First-principles data

compound, symmetry, method, result
TaB, "Pnma, orthorhombic", hybrid DFT (HSE06), volume of the conventional unit cell (Z = 4) 89.61 Å³
Li2MgCl4, Cmmm, PET-MAD-S 1.6+D3(BJ) (machine-learned potential), volume of the conventional unit cell 265.1 Å³; number of atoms in the cell 14; volume per atom 18.94 Å³